Compound	Symmetry	Functional	Remark	Total magnetic moment [μB per formula unit]
BaYCuS3	Cmcm	r²SCANh	-	0.00
Eu2MgNbO6	P21/c	DFT (r2SCAN)	-	13.0
monoclinic Tl<sub>2</sub>CoBr<sub>4</sub>	P2<sub>1</sub>/m, #11	r²SCAN+rVV10	-	0.00
orthorhombic MgCd<sub>3</sub>S<sub>4</sub>	Pmn2<sub>1</sub>, #31	hybrid DFT (HSE06)	-	0.00
Zn2SnF6	P-31m	DFT (r2SCAN)	-	0.00
orthorhombic SrIn<sub>4</sub>	Pnnm, #58	DFT (r2SCAN)	-	0.00
orthorhombic LiFeO(SO<sub>4</sub>)	Pnma, #62	r²SCAN+U	-	0.00
tetragonal CoCu<sub>5</sub>Al	I4mm, #107	hybrid DFT (HSE06)	another spin order may be lower	2.09